First-principles data

tetragonal Cd₃BeS₄ in I-42m, tetragonal, N(S); r2SCAN with HSE06 band edges; unpaired electrons (charge +2): 1; unpaired electrons (charge +1): 0.00; unpaired electrons (charge -1): 0.00
cubic LiSr₂(CN₂)Br₃ in Fd-3m, cubic, Vac(N); r2SCAN with HSE06 band edges; unpaired electrons (charge +1): 0.00; unpaired electrons (charge 0): 1; unpaired electrons (charge -2): 1